Calculated properties

1. Pd4Ag3Zn2 (C2/m): DFT-r2SCAN N_4d(EF) of Pd in states/(eV·Pd atom) 0.22, N_4d(EF) of Ag in states/(eV·Ag atom) 0.053, N_3d(EF) of Zn in states/(eV·Zn atom) 0.006
2. tetragonal CeGa2Al2 (I4/mmm): DFT-r2SCAN N_5d(EF) of Ce in states/(eV·Ce atom) 0.65, N_4f(EF) of Ce in states/(eV·Ce atom) 0.82, N_4s(EF) of Ga in states/(eV·Ga atom) 0.097, N_4p(EF) of Ga in states/(eV·Ga atom) 0.27, N_3p(EF) of Al in states/(eV·Al atom) 0.14
3. rhombohedral Y2Ni17 (R-3m): DFT-r2SCAN N_4d(EF) of Y in states/(eV·Y atom) 0.22, N_3d(EF) of Ni in states/(eV·Ni atom) 1.04
4. orthorhombic MgCo6AsP3 (Amm2): DFT-r2SCAN N_3d(EF) of Co in states/(eV·Co atom) 0.56, N_4s(EF) of As in states/(eV·As atom) 0.029, N_4p(EF) of As in states/(eV·As atom) 0.21, N_3p(EF) of P in states/(eV·P atom) 0.18
5. hexagonal Mn5Si3 (P6_3/mcm): DFT-r2SCAN N_3d(EF) of Mn in states/(eV·Mn atom) 0.42, N_3p(EF) of Si in states/(eV·Si atom) 0.13
6. cubic ScRuPdSn (F-43m): DFT-r2SCAN N_3d(EF) of Sc in states/(eV·Sc atom) 0.53, N_4d(EF) of Ru in states/(eV·Ru atom) 1.17, N_4d(EF) of Pd in states/(eV·Pd atom) 0.47, N_5s(EF) of Sn in states/(eV·Sn atom) 0.034, N_5p(EF) of Sn in states/(eV·Sn atom) 0.45
7. orthorhombic SrPd5Sn2 (Immm): DFT-r2SCAN N_4d(EF) of Sr in states/(eV·Sr atom) 0.35, N_4d(EF) of Pd in states/(eV·Pd atom) 0.31, N_5s(EF) of Sn in states/(eV·Sn atom) 0.054, N_5p(EF) of Sn in states/(eV·Sn atom) 0.64
8. V6Zn7 (R-3m): DFT-r2SCAN N_3d(EF) of V in states/(eV·V atom) 0.90, N_3d(EF) of Zn in states/(eV·Zn atom) 0.012
9. Ca2Mg6Zn3 (P-62m): DFT-r2SCAN N_3d(EF) of Ca in states/(eV·Ca atom) 0.77, N_3d(EF) of Zn in states/(eV·Zn atom) 0.005
10. tetragonal ScPd4Au4 (I4/mmm): DFT-r2SCAN N_3d(EF) of Sc in states/(eV·Sc atom) 0.34, N_4d(EF) of Pd in states/(eV·Pd atom) 0.29, N_5d(EF) of Au in states/(eV·Au atom) 0.093
11. tetragonal Ba2LaCu3O7 (P4mm): DFT-r2SCAN N_5d(EF) of Ba in states/(eV·Ba atom) 0.006, N_5d(EF) of La in states/(eV·La atom) 0.002, N_4f(EF) of La in states/(eV·La atom) 0.003, N_3d(EF) of Cu in states/(eV·Cu atom) 0.16, N_2p(EF) of O in states/(eV·O atom) 0.091
12. orthorhombic Rh5PtGa6 (Immm): DFT-r2SCAN N_4d(EF) of Rh in states/(eV·Rh atom) 0.36, N_5d(EF) of Pt in states/(eV·Pt atom) 0.16, N_4s(EF) of Ga in states/(eV·Ga atom) 0.063, N_4p(EF) of Ga in states/(eV·Ga atom) 0.14
13. hexagonal ScRh6Sn4 (P-6m2): DFT-r2SCAN N_3d(EF) of Sc in states/(eV·Sc atom) 0.54, N_4d(EF) of Rh in states/(eV·Rh atom) 0.43, N_5s(EF) of Sn in states/(eV·Sn atom) 0.053, N_5p(EF) of Sn in states/(eV·Sn atom) 0.15
14. orthorhombic La4Ni2Ag (Cmcm): DFT-r2SCAN N_5d(EF) of La in states/(eV·La atom) 0.95, N_4f(EF) of La in states/(eV·La atom) 0.095, N_3d(EF) of Ni in states/(eV·Ni atom) 0.17, N_4d(EF) of Ag in states/(eV·Ag atom) 0.034
15. Sr2NiPt4Si3 (P-4m2): DFT-r2SCAN N_4d(EF) of Sr in states/(eV·Sr atom) 0.36, N_3d(EF) of Ni in states/(eV·Ni atom) 0.89, N_5d(EF) of Pt in states/(eV·Pt atom) 0.34, N_3p(EF) of Si in states/(eV·Si atom) 0.49
16. tetragonal VPd6Cu (P4/mmm): DFT-r2SCAN N_3d(EF) of V in states/(eV·V atom) 1.14, N_4d(EF) of Pd in states/(eV·Pd atom) 0.89, N_3d(EF) of Cu in states/(eV·Cu atom) 0.28
17. orthorhombic YRh2Zn3 (Cmcm): DFT-r2SCAN N_4d(EF) of Y in states/(eV·Y atom) 0.82, N_4d(EF) of Rh in states/(eV·Rh atom) 0.34, N_3d(EF) of Zn in states/(eV·Zn atom) 0.012
18. orthorhombic Zr2Co3Pt3 (Pmmm): DFT-r2SCAN N_4d(EF) of Zr in states/(eV·Zr atom) 0.13, N_3d(EF) of Co in states/(eV·Co atom) 0.49, N_5d(EF) of Pt in states/(eV·Pt atom) 0.080
19. MnFeZn6 (P4/mmm): DFT-r2SCAN N_3d(EF) of Mn in states/(eV·Mn atom) 0.68, N_3d(EF) of Fe in states/(eV·Fe atom) 0.73, N_3d(EF) of Zn in states/(eV·Zn atom) 0.009
20. Rb2SbBr6 (Fm-3m): r2SCAN+rVV10 N_5s(EF) of Sb in states/(eV·Sb atom) 0.77, N_5p(EF) of Sb in states/(eV·Sb atom) 0.012, N_4p(EF) of Br in states/(eV·Br atom) 0.37
21. Sr2TmReO6 (Fm-3m): DFT-r2SCAN N_4d(EF) of Sr in states/(eV·Sr atom) 0.068, N_5d(EF) of Tm in states/(eV·Tm atom) 0.039, N_5d(EF) of Re in states/(eV·Re atom) 1.87, N_2p(EF) of O in states/(eV·O atom) 0.19
22. tetragonal Ta5Nb4Fe (P4/mmm): DFT-r2SCAN N_5d(EF) of Ta in states/(eV·Ta atom) 0.95, N_4d(EF) of Nb in states/(eV·Nb atom) 1.10, N_3d(EF) of Fe in states/(eV·Fe atom) 0.66
23. orthorhombic YCoSi3 (Cmmm): DFT-r2SCAN N_4d(EF) of Y in states/(eV·Y atom) 0.56, N_3d(EF) of Co in states/(eV·Co atom) 1.03, N_3p(EF) of Si in states/(eV·Si atom) 0.24
24. cubic Co4Zn9 (I-43m): DFT-r2SCAN N_3d(EF) of Co in states/(eV·Co atom) 0.83, N_3d(EF) of Zn in states/(eV·Zn atom) 0.007
25. orthorhombic Ca2Co5B4 (Fmmm): DFT-r2SCAN N_3d(EF) of Ca in states/(eV·Ca atom) 0.16, N_3d(EF) of Co in states/(eV·Co atom) 0.72, N_2p(EF) of B in states/(eV·B atom) 0.31
26. orthorhombic LiIr5Be6 (Immm): DFT-r2SCAN N_5d(EF) of Ir in states/(eV·Ir atom) 0.46
27. ZrPdGa (P-6m2): DFT-r2SCAN N_4d(EF) of Zr in states/(eV·Zr atom) 0.99, N_4d(EF) of Pd in states/(eV·Pd atom) 0.30, N_4s(EF) of Ga in states/(eV·Ga atom) 0.035, N_4p(EF) of Ga in states/(eV·Ga atom) 0.42
28. LaLuNi2Al4 (Amm2): DFT-r2SCAN N_5d(EF) of La in states/(eV·La atom) 0.88, N_4f(EF) of La in states/(eV·La atom) 0.059, N_5d(EF) of Lu in states/(eV·Lu atom) 0.61, N_4f(EF) of Lu in states/(eV·Lu atom) 0.001, N_3d(EF) of Ni in states/(eV·Ni atom) 0.27, N_3p(EF) of Al in states/(eV·Al atom) 0.34
29. Ag3Cu2Se4 (P-1): DFT-r2SCAN N_4d(EF) of Ag in states/(eV·Ag atom) 0.18, N_3d(EF) of Cu in states/(eV·Cu atom) 0.54, N_4p(EF) of Se in states/(eV·Se atom) 0.85
30. tetragonal Mg2IrBi (P4/mmm): DFT-r2SCAN N_5d(EF) of Ir in states/(eV·Ir atom) 0.33, N_6s(EF) of Bi in states/(eV·Bi atom) 0.040, N_6p(EF) of Bi in states/(eV·Bi atom) 0.52
31. orthorhombic Pd6Cu2Ga (Fmmm): DFT-r2SCAN N_4d(EF) of Pd in states/(eV·Pd atom) 0.40, N_3d(EF) of Cu in states/(eV·Cu atom) 0.22, N_4s(EF) of Ga in states/(eV·Ga atom) 0.12, N_4p(EF) of Ga in states/(eV·Ga atom) 0.19
32. HfW2Fe9 (R-3m): DFT-r2SCAN N_5d(EF) of Hf in states/(eV·Hf atom) 0.32, N_5d(EF) of W in states/(eV·W atom) 0.86, N_3d(EF) of Fe in states/(eV·Fe atom) 0.43